First-principles data

## CsIn<sub>2</sub>TiBr<sub>6</sub> (Cm, #8)
r²SCAN+U+rVV10 results
ΔE to next VB (same spin): 0.91 eV

## AuCrS₄ (P2/m)
DFT-r2SCAN results
ΔE to next VB (same spin): 0.72 eV

## SrCaMnO4 (I4mm)
r²SCAN+U results
ΔE to next VB (same spin): 0.05 eV

## Cu<sub>2</sub>ReCl<sub>6</sub> (R-3, #148)
r²SCAN+rVV10 results
ΔE to next VB (same spin): 0.00 eV